Computed values

Y3Pd2Ga4 (C2/m) by r²SCAN (remark: metallic, and in good metals electrons carry most of the heat) → bulk over shear modulus 1.87, longitudinal sound speed 4.74 km/s, transverse sound speed 2.65 km/s, mean sound speed 2.95 km/s, Debye temperature 323 K, minimum lattice thermal conductivity 0.76 W/(m K)
C$_{3}$S$_{2}$Sc$_{6}$ (C2/m, #12) by r²SCAN (remark: metallic, and in good metals electrons carry most of the heat) → bulk over shear modulus 1.37, longitudinal sound speed 7.95 km/s, transverse sound speed 4.84 km/s, mean sound speed 5.34 km/s, Debye temperature 628 K, minimum lattice thermal conductivity 1.5 W/(m K)
AgAuS2 (C2/m) by r²SCAN+rVV10 → bulk over shear modulus 3.11, longitudinal sound speed 2.98 km/s, transverse sound speed 1.42 km/s, mean sound speed 1.59 km/s, Debye temperature 175 K, minimum lattice thermal conductivity 0.44 W/(m K)
Al$_{2}$In$_{3}$La$_{3}$ (Cmcm, #63) by r²SCAN (remark: metallic, and in good metals electrons carry most of the heat) → bulk over shear modulus 1.63, longitudinal sound speed 4.20 km/s, transverse sound speed 2.44 km/s, mean sound speed 2.71 km/s, Debye temperature 266 K, minimum lattice thermal conductivity 0.55 W/(m K)
BaGe$_{2}$MgZn (I-4m2, #119) by r²SCAN (remark: metallic, and in good metals electrons carry most of the heat) → bulk over shear modulus 1.38, longitudinal sound speed 4.42 km/s, transverse sound speed 2.68 km/s, mean sound speed 2.97 km/s, Debye temperature 310 K, minimum lattice thermal conductivity 0.67 W/(m K)
C22H24O16Sm2 (P-1) by r²SCAN+rVV10 → bulk over shear modulus 2.52, longitudinal sound speed 4.57 km/s, transverse sound speed 2.33 km/s, mean sound speed 2.61 km/s, Debye temperature 364 K, minimum lattice thermal conductivity 1.1 W/(m K)
CoIn$_{2}$Y (Cmcm, #63) by r²SCAN (remark: metallic, and in good metals electrons carry most of the heat) → bulk over shear modulus 2.12, longitudinal sound speed 4.09 km/s, transverse sound speed 2.20 km/s, mean sound speed 2.46 km/s, Debye temperature 265 K, minimum lattice thermal conductivity 0.62 W/(m K)
Al$_{4}$AuRuY$_{2}$ (Amm2, #38) by r²SCAN (remark: metallic, and in good metals electrons carry most of the heat) → bulk over shear modulus 1.89, longitudinal sound speed 5.07 km/s, transverse sound speed 2.82 km/s, mean sound speed 3.14 km/s, Debye temperature 348 K, minimum lattice thermal conductivity 0.83 W/(m K)
La$_{2}$PPt$_{3}$ (Fmmm, #69) by r²SCAN (remark: metallic, and in good metals electrons carry most of the heat) → bulk over shear modulus 3.93, longitudinal sound speed 3.78 km/s, transverse sound speed 1.65 km/s, mean sound speed 1.86 km/s, Debye temperature 198 K, minimum lattice thermal conductivity 0.50 W/(m K)
Cl$_{9}$Cs$_{3}$Ru$_{2}$ (P6$_{3}$/mmc, #194) by r²SCAN+rVV10 → bulk over shear modulus 1.69, longitudinal sound speed 2.78 km/s, transverse sound speed 1.60 km/s, mean sound speed 1.77 km/s, Debye temperature 175 K, minimum lattice thermal conductivity 0.36 W/(m K)
ScVTe2O8 (P21/c) by r²SCAN+rVV10 → bulk over shear modulus 1.45, longitudinal sound speed 4.46 km/s, transverse sound speed 2.67 km/s, mean sound speed 2.95 km/s, Debye temperature 368 K, minimum lattice thermal conductivity 0.96 W/(m K)
AlPd$_{2}$Zn$_{3}$ (C2/c, #15) by r²SCAN (remark: metallic, and in good metals electrons carry most of the heat) → bulk over shear modulus 3.79, longitudinal sound speed 4.74 km/s, transverse sound speed 2.10 km/s, mean sound speed 2.36 km/s, Debye temperature 292 K, minimum lattice thermal conductivity 0.85 W/(m K)